Simulation summary

optPBE-vdW gives HfS2O6 [P-3m1, trigonal] an onset energy of strong light absorption (abs. coeff. 10/μm) of 4.992 eV, an optical reflectance for 589 nm light of 10.12 %, a 589 nm refractive index of 1.933, an absorption index k at 589 nm of 0.000, a 193 nm refractive index of 1.933 and an absorption index k at 193 nm of 1.126.